We ran PBE on Li₂AsF₅ (#77) and found that its magnetic moment is 0.00 μB per formula unit.
We ran r2SCAN on Mn₅Si₂ (#92) and found that its magnetic moment is 0.99 μB per formula unit.
When SnSF (#198) is calculated with r2SCAN, the magnetic moment is 0.00 μB per formula unit.
We ran PBE on Ba₂Gd₃H₁₃ (#1) and found that its magnetic moment is 7.00 μB per formula unit.
We ran r2SCAN on Ba₂UO₂(PO₄)₂ (#12) and found that its magnetic moment is 0.00 μB per formula unit.
When SiSe₃ (#12) is calculated with r2SCAN+rVV10, the magnetic moment is 0.00 μB per formula unit.
When Re₂Co₃Al (#65) is calculated with r2SCAN, the magnetic moment is 0.00 μB per formula unit.
When CdLa2VO6 (R-3) is calculated with r2SCAN (remark: another spin order may be lower), the magnetic moment is 1.0 μB per formula unit.
We ran r2SCAN+rVV10 on Tm₂GeTe₄ (#13) (remark: 4f moments left out) and found that its magnetic moment is 0.00 μB per formula unit.
We ran rev-vdW-DF2 on CaCu5-type lanthanum pentanickel (#191) and found that its magnetic moment is 1.35 μB per formula unit.
When Li₅FeF₈ (#65) is calculated with r2SCAN+U, the magnetic moment is 0.00 μB per formula unit.
We ran r2SCAN on VFe₄Co (#156) and found that its magnetic moment is 10.00 μB per formula unit.
When LaFeMoO₆ (#11) is calculated with r2SCAN, the magnetic moment is 0.00 μB per formula unit.
We ran r2SCAN+U on AcCrSbO6 (Cc) and found that its magnetic moment is 0.00 μB per formula unit.
When BeMn₂O₄ (#141) is calculated with r2SCAN+U, the magnetic moment is 0.00 μB per formula unit.
When Cs₆Ag₃Ta₂SbTe₁₂ (#70) is calculated with r2SCAN+rVV10, the magnetic moment is 0.00 μB per formula unit.
When Cs₄V₃F₁₀ (#12) is calculated with r2SCAN+U, the magnetic moment is 0.00 μB per formula unit.
We ran optPBE-vdW on Hf₂Mn₃Fe (#166) (remark: other calculations of this phase find no net moment) and found that its magnetic moment is 3.83 μB per formula unit.
We ran HLE17 on perovskite InCrO₃ (remark: not the ground state) and found that its magnetic moment is 3.0 μB per formula unit.
When Si5As6O25 (P1) is calculated with r2SCAN, the magnetic moment is 0.00 μB per formula unit.
When Au₂SiS₃ (#14) is calculated with r2SCAN, the magnetic moment is 0.00 μB per formula unit.
When Ta₂CoP (#38) is calculated with r2SCAN, the magnetic moment is 0.00 μB per formula unit.
When MnCo5Pt2 (I4/mmm) is calculated with optB86b-vdW (remark: another spin order may be lower), the magnetic moment is 11.78 μB per formula unit.
When TiCo2Pt (P4/mmm) is calculated with LDA, the magnetic moment is 0.00 μB per formula unit.
We ran r2SCAN on LaPd2Al2 (P4/nmm) and found that its magnetic moment is 0.00 μB per formula unit.
When Bi₂TeS₂ (#12) is calculated with r2SCAN+D4, the magnetic moment is 0.00 μB per formula unit.
We ran PBE on LiCr(CN₂)₂ (#58) and found that its magnetic moment is 0.00 μB per formula unit.
When InMnVF₆ (#149) is calculated with rMS-RPBEl (remark: another spin order may be lower), the magnetic moment is 7.00 μB per formula unit.
When SrAuO2 (P4/mmm) is calculated with r2SCAN+rVV10, the magnetic moment is 0.00 μB per formula unit.
We ran r2SCAN on Hf₉Os₃PtSi (#194) and found that its magnetic moment is 0.00 μB per formula unit.
When FePt (iron platinum) (#221) is calculated with r2SCAN (remark: not the ground state), the magnetic moment is 3.61 μB per formula unit.
We ran N12 on VSnPtS₆ (#8) (remark: another spin order may be lower) and found that its magnetic moment is 1.05 μB per formula unit.